Computed values

TaRuCN (P4/mmm, tetragonal) by GGA-PBE -> cell volume V 42.16 Å³, number of formula units Z 1, volume per atom 10.54 Å³
cotunnite HfO2 (Pnma) by GGA-PBEsol -> conventional cell volume 117.5 Å³, number of atoms in the cell 12
Nb2MoWSe8 (Pmm2, orthorhombic) by HSE06+D3(BJ) -> cell volume V 234.8 Å³, number of formula units Z 1
C15H19BBr2Fe (P-1) by r²SCAN+rVV10 -> cell volume V 740.2 Å³, number of formula units Z 2, volume per atom 9.740 Å³
CsAgH4SO5 (Cm, monoclinic) by MACE-MPA-0 (machine-learned potential) -> cell volume (Z = 2) 375.9 Å³
LiScBr2 (P63/mmc) by r²SCAN -> unit cell volume 165.6 Å³, number of formula units Z 2
Na3NpO4 (Fmmm, orthorhombic) by r²SCAN+U -> volume of the unit cell (Z = 8) 846.7 Å³
Ga2Al2N3Sb (P3m1) by GGA-PBE -> volume of the conventional unit cell (8 atoms) 123.5 Å³